First-principles data

* GaAs (gallium arsenide), -1.5% biaxial strain in the (110) plane: GFN1-xTB (tight binding) lowest Γ-point phonon frequency excluding acoustic modes (imaginary reported as negative) 215.6 cm⁻¹